compound, symmetry, functional, atomic volume [Å3/atom]
NbSn2PtTe8, "P2/m, #10", rev-vdW-DF2, 29.4